Calculated properties

- VNb2W3 (space group P4/mmm): PET-MAD-S 1.6 (machine-learned potential) volume of the conventional unit cell 97.13 Å³, number of formula units Z 1
- CaIn<sub>2</sub>Zn<sub>2</sub> (space group #69): PET-OMAD-S (machine-learned potential) volume of the conventional unit cell 435.1 Å³, number of atoms in the cell 20
- GeNiTa<sub>2</sub> (space group #11): PET-OMat-S (machine-learned potential) volume of the conventional unit cell (8 atoms) 124.3 Å³, volume per atom 15.53 Å³
- Ga<sub>2</sub>HgSe<sub>2</sub>Te<sub>2</sub> (space group #5): HSE06 volume of the conventional unit cell 413.4 Å³, number of formula units Z 2
- AlCaO<sub>4</sub>Y (space group #107): r2SCAN volume of the conventional unit cell (14 atoms) 156.2 Å³
- MnNi<sub>6</sub>Pt (space group #25): PBEsol volume of the conventional unit cell 90.38 Å³, number of atoms in the cell 8
- AlCuFeTi (space group #216): PET-OMat-S (machine-learned potential) volume of the conventional unit cell 209.3 Å³, number of formula units Z 4
- NaAuS2 (space group Cmcm): r2SCAN volume of the conventional unit cell (Z = 4) 405.9 Å³
- monoclinic AlNbO<sub>4</sub>: PET-OMAD-S (machine-learned potential) volume of the conventional unit cell (Z = 4) 282.5 Å³
- GeI<sub>2</sub>SeSr<sub>4</sub> (space group #10): LDA volume of the conventional unit cell (Z = 1) 269.5 Å³, volume per atom 33.69 Å³
- B<sub>2</sub>Ba<sub>3</sub>O<sub>12</sub>Ti<sub>3</sub> (space group #189): r2SCAN volume of the conventional unit cell (Z = 1) 255.8 Å³, volume per atom 12.79 Å³
- Al<sub>2</sub>LaZn<sub>2</sub> (space group #123): PBEsol volume of the conventional unit cell 96.67 Å³, number of formula units Z 1, volume per atom 19.33 Å³
- Au7CdAg2 (space group C2/m): PBEsol volume of the conventional unit cell (20 atoms) 342.0 Å³
- FrLi<sub>3</sub>S<sub>2</sub> (space group #164): PBEsol volume of the conventional unit cell 193.2 Å³, number of atoms in the cell 6
- Ru2AlGa (space group P4/mmm): PBEsol volume of the conventional unit cell (4 atoms) 53.04 Å³
- ILaS<sub>4</sub>Sc<sub>2</sub> (space group #123): PBE volume of the conventional unit cell (Z = 1) 247.7 Å³